Calculated properties

Compound	Symmetry	System	Method	Result
PSe3Cl	P21	-	r2SCAN+rVV10	hole effective mass at 3° from [101] 0.97 m_e; mh* (∥ b) 1.7 m_e; hole effective mass at 4° from [10−1] 4.0 m_e
TlP	F-43m	-	r2SCAN meta-GGA	magnetization M 0.0 Bohr magnetons per atom
triclinic Cu2Au2Se7	P-1	-	r2SCAN+rVV10	K0 23 GPa
Rb8Ni3O8	C2/m	-	r2SCAN+U	splitting between the top valence band and the next same-spin band 0.02 eV
CdHg3Te4	Amm2	+5.4% shear strain between [001] and [100]	SG4	lowest ω_opt(Γ) (< 0 if imaginary) 17.07 cm⁻¹
triclinic Y2SiO4(CO3)	P-1	calculated at 300 K	r2SCAN meta-GGA	third-order force as a percentage of the second-order force for classical thermal displacements 12; four-phonon percentage of the total scattering rate of heat-carrying phonons 7; 100 × κC/(κP + κC) 8
orthorhombic RuCuP	Pmn21	-	r2SCAN meta-GGA	CIE 1976 lightness 77; a* value -2; b* 6; C* (CIELAB color) 6
trigonal TiAt2	P-3m1	calculated at 300 K	r2SCAN+rVV10	heat-carrier mean free path (median) 24 nm; median group velocity of heat-carrying phonons 1.1 km/s; median relaxation time of heat-carrying phonons 18 ps
orthorhombic LaFeSi2	Cmcm	-	r2SCAN meta-GGA	average on-site force constant of La 122 N/m; average on-site force constant of Fe 143 N/m; average on-site force constant of Si 129 N/m
monoclinic Bi3TaO8	Pc	-	the Bethe-Salpeter equation (on r2SCAN's bands)	Eb^BSE (lowest singlet exciton) 0.210 eV; energy of the lowest singlet exciton relative to the lowest triplet 44.8 meV; energy spacing from the lowest singlet exciton (S1) to the first nondark one 0.000 meV; E(first bright exciton) − E(S1) 0.000 meV
triclinic C15H11AgCl3N5O3	P-1	-	r2SCAN+rVV10	electron m* at 17° relative to the c axis 2.5 m_e; electron effective mass at 8° from the a axis 7.4 m_e; effective electron mass at 18° to the b* axis 10 m_e
triclinic Gd6NiCl10	P-1	-	r2SCAN+rVV10	5d orbital population per Gd atom (occupied states) 1.8; VBM-referenced center of mass of the occupied Gd 5d partial DOS -3.04 eV; 4f orbital population per Gd atom (occupied states) 7.1; VBM-referenced center of mass of the occupied Gd 4f partial DOS -5.92 eV; 3d orbital population per Ni atom (occupied states) 8.6; VBM-referenced center of mass of the occupied Ni 3d partial DOS -2.46 eV